Computed values

r2SCAN run on Al6PtIr5 [Cmmm] finished: states at the Fermi level = 0.23 per eV per atom
r2SCAN run on La8Co2Pt3 [C2/m] finished: states at the Fermi level = 0.78 per eV per atom
r2SCAN run on PdTbSb2 [P4/nmm] finished: states at the Fermi level = 0.55 per eV per atom
r2SCAN run on Al3Zn2La [C2/m] finished: states at the Fermi level = 0.30 per eV per atom